Task: estimate the r2SCAN meta-GGA result for hexagonal close-packed Re.
Answer: resistivity times mean free path, ρλ (along c) 4.577 10⁻¹⁶ Ω m²

Task: estimate the DFT (PBEsol) result for ReP2 (space group P63/mmc).
Answer: resistivity times mean free path, ρλ (along c) 8.618 10⁻¹⁶ Ω m²

Task: estimate the DFT (PBEsol) result for Ti₂TaRu₃ (space group P4/mmm).
Answer: resistivity times mean free path, ρλ (along c) 15.95 10⁻¹⁶ Ω m², Poisson's ratio (Hill average) 0.318, longitudinal speed of sound in a polycrystal 5.860 km/s, transverse speed of sound in a polycrystal 3.027 km/s and elastic Debye temperature 413.1 K

Q: What does WC give for 9R Li (space group R-3m)?
A: The resistivity times mean free path, ρλ (along c) is 9.355 10⁻¹⁶ Ω m².

Task: estimate the DFT (PBEsol) result for LiCd₂P₂ (space group I4/mmm) (at the lattice parameters of LiCu₂P₂).
Answer: resistivity times mean free path, ρλ (along c) 7.486 10⁻¹⁶ Ω m²

Task: estimate the DFT (PBEsol) result for TiVSi₂ (space group P4/mmm).
Answer: resistivity times mean free path, ρλ (along c) 11.08 10⁻¹⁶ Ω m²

Task: estimate the DFT (PBEsol) result for CaNi2Si2 (space group I4/mmm) (on the lattice of LaNi2Si2).
Answer: resistivity times mean free path, ρλ (along c) 10.85 10⁻¹⁶ Ω m²

Task: estimate the DFT (PBEsol) result for LiGaAl (space group P6₃/mmc).
Answer: resistivity times mean free path, ρλ (along c) 6.252 10⁻¹⁶ Ω m²

Q: What does DFT (PBEsol) give for Ti2Ga (space group P63/mmc) (-4.5% biaxial strain in the (0001) plane, other dimensions held)?
A: The resistivity times mean free path, ρλ (along c) is 7.540 10⁻¹⁶ Ω m², the energy relative to the unstrained cell is 76.05 meV/atom and the mean in-plane stress, positive in tension is -19.66 GPa.

Task: estimate the DFT (PBEsol) result for RuCuAl₄ (space group I422).
Answer: resistivity times mean free path, ρλ (along c) 16.32 10⁻¹⁶ Ω m²

Q: What does DFT (PBEsol) give for CaPd2P2 (space group I4/mmm)?
A: The resistivity times mean free path, ρλ (along c) is 9.466 10⁻¹⁶ Ω m².

Q: What does DFT (PBEsol) give for AlB2-type HfB₂ (space group P6/mmm) (pressure: 7.5 GPa)?
A: The resistivity times mean free path, ρλ (along c) is 23.22 10⁻¹⁶ Ω m².

Q: What does r2SCAN meta-GGA give for NbSiAs (space group P4/nmm) (biaxially strained by +2% in the (001) plane)?
A: The resistivity times mean free path, ρλ (along c) is 38.92 10⁻¹⁶ Ω m², the energy relative to the unstrained cell is 13.52 meV/atom and the mean in-plane stress, positive in tension is 6.421 GPa.

Q: What does DFT (PBEsol) give for Li2PdH2 (space group I4/mmm)?
A: The resistivity times mean free path, ρλ (along c) is 329.2 10⁻¹⁶ Ω m².

Q: What does DFT (PBEsol) give for AlB2-type ZrB2 (space group P6/mmm)?
A: The resistivity times mean free path, ρλ (along c) is 24.85 10⁻¹⁶ Ω m².

Task: estimate the r2SCAN meta-GGA result for LaAl₂Sb₂ (space group P-3m1) (at the lattice parameters of LaAl₂Ge₂).
Answer: resistivity times mean free path, ρλ (along c) 16.33 10⁻¹⁶ Ω m²

Q: What does DFT (PBEsol) give for rocksalt TiC (biaxially strained by -0.8% in the (001) plane)?
A: The resistivity times mean free path, ρλ (along c) is 22.58 10⁻¹⁶ Ω m², the energy relative to the unstrained cell is 2.450 meV/atom and the mean in-plane stress, positive in tension is -5.143 GPa.

Task: estimate the DFT (PBEsol) result for NbZrN₂ (space group P-6m2).
Answer: resistivity times mean free path, ρλ (along c) 8.097 10⁻¹⁶ Ω m²

Q: What does r2SCAN meta-GGA give for CaRu₂P₂ (space group I4/mmm) (at the lattice parameters of LaRu₂P₂)?
A: The resistivity times mean free path, ρλ (along c) is 18.00 10⁻¹⁶ Ω m².

Task: estimate the r2SCAN meta-GGA result for HfZr₂N₃ (space group I4/mmm).
Answer: resistivity times mean free path, ρλ (along c) 15.29 10⁻¹⁶ Ω m²